Formula; Space group; Case; Functional; Remark; Result; lab value
trigonal Mg6Ir2Pd; P-3m1; -; r²SCAN; -; "imaginary dielectric function ε_2 (interband only) at 3 eV 11; imaginary dielectric function ε_2 (interband only) at 5 eV 4.4"; -
CsCl-type ScAg; -; -; r²SCAN; without LO-TO splitting; highest Γ-point phonon frequency 164 cm-1; -
hexagonal ZrPtSn; P63mc; -; r²SCAN; -; "plasma frequency ω_p 1.34 eV; rms Fermi velocity ⟨v_F²⟩^(1/2) 2.96 ×10⁵ m/s; resistivity–mean free path product (ρλ) 121 ×10⁻¹⁶ Ω m²; smallest intraband plasma frequency 0.93 eV; maximum plasma frequency 1.51 eV; resistivity scaling figure of merit ρλ for the best axis 116 ×10⁻¹⁶ Ω m²"; -
orthorhombic Ca3Pt3In; Cmcm; -; r²SCAN; -; "unscreened Drude ħω_p 3.66 eV; lowest unscreened intraband plasma energy over electric-field directions 2.81 eV; lowest plasmon energy 11.31 eV; localised surface plasmon Q factor (−ε_1/ε_2) for 633 nm light 0.32; total solar absorptance of an opaque surface 42 %; fraction of daylight transmitted by a 10-nm-thick film 44 %"; -
Hf5Si4; P41212; at 300 K; r²SCAN; "metallic, and in good metals electrons carry most of the heat; the lattice part leaves out scattering by electrons, so may be too high"; "lattice heat conductivity 9.3 W/(m K); k_L (no isotope scattering) 9.3 W/(m K); lattice thermal conductivity at a grain size of 100 nm 4.1 W/(m K); phonon thermal diffusivity 4.4 mm²/s; C_V per unit volume 2.11 MJ/(m³ K); heat-capacity-weighted anharmonic phonon linewidth as a percentage of frequency 0.68"; -
monoclinic Sb2O2(Se2O5)(SeO3)2; Pc; -; r²SCAN; -; "C44 29.7 GPa; C55 42.1 GPa; C66 12.6 GPa; C15 17.1 GPa; C25 -10.9 GPa; C35 -27.2 GPa"; -
cubic Pb2NiTeO6; Fm-3m; -; r²SCAN+U; -; effective mass of electrons 0.39 mₑ; -
P63/mmc Ta2GaC(0001) on Pm-3m PbTiO3(100); -; -; r²SCAN+rVV10; this method failed a lab check: work of separation; ideal work of separation 3.17 J m⁻²; -
tetragonal AgGaS2(110) covered by tetragonal ZnSiAs2(110), lattice match 2; -; -; HSE06; this method missed its lab check; "valence-band edge of the film above that of the substrate 0.93 eV; conduction-band edge of the film above that of the substrate 0.34 eV"; -
monoclinic Cu3AsSe3S; Cm; -; r²SCAN; -; volume per atom 21 Å³/atom; -
tetragonal cadmium oxide; I4/mcm; (110) face, 10.8 Å thick; N12-SX; -; calculated smallest direct gap 2.105 eV; bulk CdO (rocksalt, Fm-3m): smallest direct gap 2.3 eV (optical band gap)
trigonal Np2H2IBr3; P3m1; -; r²SCAN+rVV10; -; "valence-band separation E_v1 − E_v2 within the VBM spin channel 0.00 eV; splitting between the highest spin-up and highest spin-down valence states 0.00 eV"; -